Simulation summary

Compound & Symmetry & Theory & Result \\
\hline
TaSbO$_4$ & Cc, #9 & r2SCAN meta-GGA & unit-cell volume (24 atoms) 328.8 Å³ \\
ordered Cd$_{0.5}$Hg$_{0.5}$S & P3m1, #156 & PBE+D3(BJ) & cell volume V 103.7 Å³; number of atoms in the cell 4; volume per atom 25.91 Å³ \\
InGaAsSb & R3m, #160 & PET-MAD-S 1.6 (machine-learned potential) & unit cell volume (hexagonal axes, 12 atoms) 343.7 Å³ \\
Ca$_2$YF$_7$ & C2/c, #15 & DFT (PBEsol) & cell volume 504.4 Å³; number of atoms in the cell 40 \\
IrLiIn$_2$ & Fm$\bar{3}$m, #225 & DFT (PBEsol) & volume of the conventional unit cell 267.8 Å³; number of formula units Z 4; volume per atom 16.74 Å³ \\
Ir2RuSi & I4/mcm & r2SCAN meta-GGA & cell volume 217.6 Å³; number of formula units Z 4; volume per atom 13.60 Å³ \\
Pu$_5$Ru$_2$Pt & I4/mcm, #140 & r2SCAN meta-GGA & unit cell volume (Z = 4) 707.8 Å³; volume per atom 22.12 Å³ \\
LaCuSi3 & I4mm & vdW-DF2 & unit cell volume 196.4 Å³; number of formula units Z 2 \\
HfNb & Cm & r2SCAN meta-GGA & cell volume 241.0 Å³; number of atoms in the cell 12; volume per atom 20.08 Å³ \\
CaP$_2$N$_4$ & Cc, #9 & r2SCAN meta-GGA & cell volume V (Z = 4) 326.2 Å³ \\
hcp Ru & P63/mmc & DFT (PBE) & cell volume (2 atoms) 27.49 Å³ \\
ordered CdS$_{0.5}$Se$_{0.5}$ & Cm, #8 & HSE06 hybrid DFT & volume of the unit cell (16 atoms) 435.3 Å³ \\
Sc$_2$Ti$_2$Ni$_7$Pd$_5$ & I$\bar{4}$2m, #121 & DFT (PBEsol) & unit cell volume (32 atoms) 418.9 Å³ \\
Al$_2$ScTaO$_7$ & Cmmm, #65 & MACE-MPA-0 (machine-learned potential) & volume of the conventional unit cell (Z = 2) 242.4 Å³ \\
Zr2Pt3Zn & P4mm & r2SCAN meta-GGA & volume of the unit cell 104.3 Å³; number of atoms in the cell 6 \\
Cs2AuTaSe4 & Fddd & r²SCAN+rVV10 & unit-cell volume 2156 Å³; number of atoms in the cell 64 \\
Ag2GaInO4 & P-3m1 & r2SCAN meta-GGA & unit-cell volume 107.1 Å³; number of formula units Z 1 \\
Fe$_8$C & I4/mmm, #139 & r2SCAN meta-GGA & conventional cell volume 201.1 Å³; number of atoms in the cell 18 \\
BaSn2Te3 & C2/c & HSE06 hybrid DFT & conventional cell volume 892.5 Å³; number of formula units Z 4; volume per atom 37.19 Å³ \\
Sn$_3$GeO$_8$ & C222, #21 & r2SCAN meta-GGA & unit-cell volume 305.8 Å³; number of formula units Z 2 \\
Hf$_4$Co$_2$Zn$_5$ & P2/m, #10 & r2SCAN meta-GGA & conventional cell volume 182.4 Å³; number of atoms in the cell 11 \\
InAl$_3$Sb$_4$ & R3m, #160 & PET-OMAD-S (machine-learned potential) & unit cell volume (hexagonal axes) 729.5 Å³; number of formula units Z 3; volume per atom 30.39 Å³ \\
NbCo$_2$Ru & P4/mmm, #123 & r2SCAN meta-GGA & unit cell volume 52.56 Å³; number of atoms in the cell 4; volume per atom 13.14 Å³ \\
ordered Hf$_{0.25}$Zr$_{0.75}$O$_2$ & P422, #89 & DFT (PBEsol) & unit cell volume 131.5 Å³; number of atoms in the cell 12 \\